Calculated properties

[PET-OMAD-S (machine-learned potential)] Sc2S2Te (Immm): unit-cell volume = 241.2 Å³, number of atoms in the cell = 10
[r2SCAN] AsCs5I3K (P2_1/c, #14): unit cell volume (Z = 8) = 4318 Å³
[LDA] Ge3SiC2 (P3m1): cell volume V = 87.71 Å³, number of formula units Z = 1
[HSE06+D3(BJ)] ordered W0.5Mo0.5S0.5Se1.5 (P3m1, #156): unit-cell volume = 109.8 Å³, number of atoms in the cell = 6, volume per atom = 18.29 Å³
[PBEsol+D3(BJ)] SiS (Cmc21): volume of the unit cell = 163.0 Å³, number of atoms in the cell = 8, volume per atom = 20.38 Å³
[r²SCAN+U] Rh2MoO6 (P42/mnm): volume of the unit cell = 192.8 Å³, number of formula units Z = 2
[PBE] CsCuH4SO5 (Cm): unit-cell volume = 326.4 Å³, number of atoms in the cell = 24
[r²SCAN+rVV10] Hg4Po3Te (P3_121, #152): unit cell volume = 778.1 Å³, number of atoms in the cell = 24, volume per atom = 32.42 Å³
[r2SCAN] MgZn5STe2Se3 (Pm): unit cell volume = 295.5 Å³, number of atoms in the cell = 12
[r2SCAN] Cs3LiSi4 (Pnma, #62): unit-cell volume = 1098 Å³, number of formula units Z = 4
[MACE-MPA-0 (machine-learned potential)] GeSiO4 (C2221): cell volume = 376.2 Å³, number of atoms in the cell = 24
[r2SCAN] TaNb2SiC4 (P3m1): unit cell volume = 105.6 Å³, number of formula units Z = 1